DFT results

r2SCAN meta-GGA predicts that HfZrTi2Si8 (space group Pm) (+1.6% biaxial strain in the (100) plane) has a distance from Zr to its farthest first-shell neighbor of 2.906 Å and a strain perpendicular to the (100) plane of -0.904 %.